DFT results

With r²SCAN, averaged at 300 K, over all directions, we obtain for tetragonal Al4CON2 (space group I-42m) an average hole effective mass of 1.05 mₑ.